Computed values

[r²SCAN] WAl5 (R32): unit cell volume (hexagonal axes) = 272.1 Å³, number of formula units Z = 3